## Rb2LiInH6 (space group Fm-3m)
DFT-LDA results
calculated band gap: 0.76 eV

## Mn2VNb (space group P4/mmm, #123)
DFT (r2SCAN) results
bulk modulus: 85 GPa

## InPd2Mg2 (space group Fdd2, #43)
DFT (r2SCAN) results
states at the Fermi level per eV per atom of its element (Pd 4d): 0.24
states at the Fermi level per eV per atom of its element (In 5s): 0.072
states at the Fermi level per eV per atom of its element (In 5p): 0.71

## CuLi2BrCl2 (space group Cmc2_1, #36)
DFT (r2SCAN) results
electron mass (along c): 0.41 m_e
electron mass (along a): 0.44 m_e
electron mass (along b): 0.44 m_e

## AlMn4Ti5 (space group P4/mmm, #123)
DFT (r2SCAN) results
shear modulus: 61.3 GPa
Young's modulus: 154 GPa
Poisson ratio: 0.26
density: 5.73 g/cm³
hydrostatic bulk modulus: 105 GPa
universal anisotropy index: 0.15

## Zn3PtW4O16 (space group P-1), (010) surface, on: cation
r2SCAN+U results
adsorption energy of CO on a metal or metalloid ion: -2.74 eV
adsorption energy of H2O on a metal or metalloid ion: -1.69 eV
adsorption energy of CO on a metal or metalloid ion less that of H2O: -1.05 eV

## Sr2Pd5As4 (space group Fmmm)
DFT (r2SCAN) results
reflectance (450 nm): 39 %
reflectance (550 nm): 47 %
reflectance (633 nm): 46 %
reflectance (650 nm): 46 %

## AgLaSe2 (space group P2_1/c, #14)
hybrid DFT (HSE06) results
calculated least direct gap: 1.75 eV
calculated band gap with spin-orbit coupling: 1.70 eV

## Ga5Cu2La5 (space group C2/m, #12)
DFT (r2SCAN) results
reflectance (450 nm): 50 %
reflectance (550 nm): 52 %
reflectance (633 nm): 54 %
reflectance (650 nm): 55 %

## Zn4CuIr (space group P4/mmm, #123)
hybrid DFT (HSE06) results
bulk modulus: 77 GPa

## BaCdAs2O7 (space group P-1)
DFT (r2SCAN) results
rms displacement at 298 K (Ba, a): 0.115 Å
rms displacement at 298 K (Ba, b): 0.093 Å
rms displacement at 298 K (Ba, c): 0.094 Å
rms displacement at 298 K (Cd, a): 0.087 Å
rms displacement at 298 K (Cd, b): 0.135 Å
rms displacement at 298 K (Cd, c): 0.089 Å

## CdKAs (space group P4/nmm, #129), at 300 kelvin
r2SCAN+rVV10 results
lattice thermal conductivity within one 100 nm grain (a): 1.8 W/(m K)
lattice thermal conductivity within one 100 nm grain (b): 1.8 W/(m K)
lattice thermal conductivity within one 100 nm grain (c): 0.83 W/(m K)

## AlZnCuNi (space group F-43m, #216)
DFT (r2SCAN) results
wavelength (dip in reflectance): 530 nm
reflectance (dip in reflectance): 26 %

## Cu5RhNi2 (space group C2/m, #12)
DFT (r2SCAN) results
mean Bader basin volume (Ni): 11.2 Å³
mean Bader basin volume (Rh): 15.0 Å³
mean Bader basin volume (Cu): 11.0 Å³

## NiFeHfSc (space group P4mm, #99)
DFT (r2SCAN) results
electrons per atom (filled shells, Sc 3d): 1.9
band centre from the Fermi level (filled shells, Sc 3d): -1.94 eV
electrons per atom (filled shells, Hf 5d): 3.2
band centre from the Fermi level (filled shells, Hf 5d): -2.53 eV
electrons per atom (filled shells, Fe 3d): 7.0
band centre from the Fermi level (filled shells, Fe 3d): -1.51 eV

## a-In0.9Er0.1O1.5/monolayer tungsten disulfide stack
dielectric-dependent PBE0 results
remark: a learned potential made the glass; this method failed its lab check; 4f levels left out
calculated insulator gap: 2.710 eV